DFT results

r2SCAN, against HSE06's band edges run on Tm2BaO4 (P-6, #174), interstitial H (H_i) (remark: 4f levels left out) finished: donor energy level below the bottom of the conduction band = 0.72 eV, deepest defect level measured from the nearest band edge = 0.72 eV, EA − EV = 3.29 eV, defect formation energy of the +1 hydrogen interstitial at the valence band edge with respect to gaseous H2 = -1.67 eV
r2SCAN run on Ba2TiO6Te (R3, #146) finished: shortest Ti–O bond length = 1.81 Å, shortest Te–O bond length = 1.96 Å, shortest Ba–O bond length = 2.77 Å